First-principles data

Ag2PbGeS2Se2 (#5) by GGA-PBEsol -> ⟨d⟩ from the Ge site to its 4 NNs 2.306 Å